Computed values

Within r²SCAN, rhombohedral Na4RuH6 (R-3c) is found to have an elastic constant (C11) of 58.1 GPa, an elastic constant (C12) of 11.6 GPa, an elastic constant (C13) of 1.3 GPa, an elastic constant (C33) of 73.6 GPa, an elastic constant (C44) of 11.4 GPa and an elastic constant (C14) of -3.5 GPa.
Within r²SCAN, monoclinic YAgW2O8 (P2/c) (absolute temperature 300 K) is found to have a lattice thermal conductivity of 1.1 W/(m K), an isotopically pure lattice thermal conductivity of 1.1 W/(m K), a lattice thermal conductivity in 100 nm grains of 1.1 W/(m K), a lattice thermal diffusivity of 0.46 mm²/s, an isochoric heat capacity of 2.47 MJ/(m³ K) and a heat capacity weighted anharmonic linewidth percent of frequency of 6.5.
Ti2V3Ru (P63/mmc) was studied in r²SCAN, where its bulk modulus equals 188 GPa.
Within r²SCAN + spin-orbit coupling, holes in EuGe2-type BaSi2 (remark: The undoped crystal's own electrons and holes change the coefficient by 10 μV/K or more up to 10²¹ per cm³ at 300 K, up to 10²¹ at 600 K and up to 10²¹ at 900 K, and the second set's often at heavier doping and lower temperature too. Those values, of which some even have their sign reversed, hang on the overlap, and on giving electrons and holes the same relaxation time. r2SCAN can close a real gap. HSE06 gives these bands no gap) is found to have a Seebeck coefficient at 900 K (doping 1e+18 per cm³) of -7 μV/K, a Seebeck coefficient at 900 K (doping 1e+19 per cm³) of -7 μV/K, a Seebeck coefficient at 900 K (doping 1e+20 per cm³) of -6 μV/K and a Seebeck coefficient at 900 K (doping 1e+21 per cm³) of -3 μV/K.
triclinic C18H24CuN12O10V2 (P-1) was studied in r²SCAN+rVV10, where its formation energy equals -0.32 eV per atom.
monoclinic Na3MoBr7 (Cm) was studied in r²SCAN+U+rVV10, where its distance to the next valence band of its spin equals 0.01 eV.
Within r²SCAN, tetragonal MnNi5Zn4 (P4/mmm) is found to have a log moment slope with log volume of 0.66 and a hydrostatic bulk modulus of 164 GPa.
Within r²SCAN, glassy C27H46O10Si17 (2.289 g/cm3) (remark: a learned potential made the glass) is found to have a static dielectric constant of 5.49.
orthorhombic Ca3Pd3Al (Cmcm) was studied in r²SCAN, where its interband ε2 (0.5 eV) equals 90, its interband ε2 (0.75 eV) equals 57, its interband ε2 (1 eV) equals 30, its interband ε2 (1.25 eV) equals 21, its interband ε2 (1.5 eV) equals 13 and its interband ε2 (2 eV) equals 6.0.
A Si-on-B substitution (Si_{B}) in orthorhombic Li3BS3 (Pnma) was studied in DD-RSH-CAM, where its transition level above valence band (+1/0) equals 2.75 eV, its transition level below conduction band (+1/0) equals 2.71 eV, its transition level above valence band (0/-1) equals 3.61 eV and its transition level below conduction band (0/-1) equals 1.84 eV.
NdHg (110) (Pm-3m) on top of ZnO (11-20) (P63mc) was studied in r²SCAN+rVV10, where its shortest distance across equals 2.28 Å and its interface dipole equals -0.85 eV.
triclinic C14H26N2O12Zn (P-1) was studied in r²SCAN+rVV10 shifted to the HSE06 gap, where its onset of direct absorption at 1 per μm equals 4.56 eV, its calculated onset above band gap equals 0.34 eV, its onset of direct absorption at 10 per μm equals 4.87 eV, its direct absorption at 589 nm equals 0.00 per μm and its efficiency of an ideal solar cell 0.5 μm thick by direct absorption equals 0.0 %.
Within r²SCAN, the (11-20) surface of HfAuIn (P-6m2) (9.3 Å film) is found to have a work function of 4.45 eV.
orthorhombic Rh2ZrSi (Cmcm) was studied in r²SCAN, where its reflectance (450 nm) equals 51 %, its reflectance (550 nm) equals 54 %, its reflectance (633 nm) equals 55 % and its reflectance (650 nm) equals 55 %.
Within r²SCAN+U, cubic Cu2O(SeO3) is found to have an other spins edge below the valence band top of 0.20 eV and an other spins edge above the conduction band bottom of 0.03 eV.
Within PET-OMat-S (machine-learned potential), In8P3Sb5 (Cm) (Cm order with 54% unlike pairs) is found to have an elastic Debye temperature of 216.5 K.
Within r²SCAN+rVV10, hexagonal Ba2AgAuSb2 (P-6m2) is found to have a states at the Fermi level of 0.014 per eV per atom.
tetragonal La2MgO2 (I4/mmm) was studied in LDA, where its formation energy equals -2.47 eV per atom.
trigonal Mg3BiSb (P3m1) (absolute temperature 300 K) was studied in r²SCAN+rVV10, where its lattice thermal conductivity (a) equals 1.3 W/(m K), its lattice thermal conductivity (b) equals 1.3 W/(m K) and its lattice thermal conductivity (c) equals 1.3 W/(m K).
C13H18N6O (P-1) was studied in r²SCAN+rVV10, where its energy above hull equals 214 meV/atom, its cohesive energy equals 4.66 eV/atom and its density equals 1.41 g/cm³.
ZrNiAl-type ErAgSn was studied in HSE06 (remark: 4f levels left out), where its calculated band gap equals 0.00 eV.
WMo3Se8 (P-6m2) was studied in r²SCAN+rVV10 and r²SCAN, where its elastic constant (C11) equals 190 GPa, its elastic constant (C12) equals 45.1 GPa, its elastic constant (C13) equals 11.3 GPa, its elastic constant (C33) equals 47.9 GPa and its elastic constant (C44) equals 15.7 GPa.
Within HSE06, a (110)-oriented cubic RuH surface (Fm-3m) (7.0 Å thick film) is found to have a work function of 4.37 eV.
trigonal ordered MoSe1.5S0.5 (P3m1) was studied in r²SCAN and r²SCAN+rVV10, where its refractive indices for light polarised (across c) equals 3.971 and its refractive indices for light polarised (along c) equals 2.561.